PBEsol gives Sc5InGaN7 (R3m) a computed energy band gap of 0.6 eV.